DFT results

- Mg4Nb2O9(0001) deposited on Sc2O2S(0001): r2SCAN+rVV10 ideal work of separation 0.75 J/m2, shortest film–substrate distance 2.01 Å, dipole potential step across the interface -0.61 eV
- ScTaO4(010) deposited on rhombohedral Al2O3(01-12): r2SCAN+rVV10 ideal work of separation 2.47 J/m2, shortest film–substrate distance 1.87 Å, dipole potential step across the interface -0.86 eV
- GaP(110) deposited on tetragonal BaTiO3(100): r2SCAN+rVV10 ideal work of separation 0.734 J/m2, shortest film–substrate distance 1.98 Å, dipole potential step across the interface 0.461 eV
- Pd(100) deposited on TaON(111): r2SCAN+rVV10 (remark: this method failed a lab check: work of separation) ideal work of separation 1.93 J/m2
- P-3m1 Ti2O(01-11) on P-62m TaN(10-10), fit 2: r2SCAN+rVV10 ideal work of separation 4.43 J/m2, shortest film–substrate distance 2.05 Å, work function of the film minus that of the substrate -0.214 eV
- Sr2Sn(001) deposited on Ca2PI(10-11): r2SCAN+rVV10 ideal work of separation 0.76 J/m2, shortest film–substrate distance 3.05 Å, dipole potential step across the interface 0.04 eV
- TiGe2(111) deposited on LaCuOSe(102): r2SCAN+rVV10 (remark: this method failed a lab check: work of separation) ideal work of separation 0.88 J/m2
- ScSe(100) deposited on Rb2Se(110): r2SCAN+rVV10 (remark: this method failed a lab check: work of separation) ideal work of separation 0.472 J/m2
- FeCo(110) deposited on YScO3(001): r2SCAN+rVV10 (remark: this method failed a lab check: work of separation) ideal work of separation 1.93 J/m2
- Ta(110) deposited on MgCl2(0001): r2SCAN+rVV10 (remark: this method failed a lab check: work of separation) ideal work of separation 0.247 J/m2
- CdTe(110) deposited on P(010): r2SCAN+rVV10 ideal work of separation 0.23 J/m2, shortest film–substrate distance 3.61 Å, dipole potential step across the interface -0.18 eV
- Pm-3m TiRu(110) on P63mc AlN(11-20): r2SCAN+rVV10 (remark: this method failed a lab check: work of separation) ideal work of separation 2.83 J/m2